Computed values

| compound | symmetry | method | result |
|---|---|---|---|
| Ba$_3$GdFe$_2$O$_9$ | P3m1, No. 156 | r²SCAN+U | electron occupation of the 5p subshell per barium atom 5.9; mean energy of the filled barium 5p states measured from the valence band edge -11.53 eV; electron occupation of the 5d subshell per gadolinium atom 1.4; mean energy of the filled gadolinium 5d states measured from the valence band edge -3.38 eV; electron occupation of the 4f subshell per gadolinium atom 7.1; mean energy of the filled gadolinium 4f states measured from the valence band edge -2.76 eV |
| Ce2O2Te | P-3m1 | PBEsol | formation energy -2.77 eV per atom |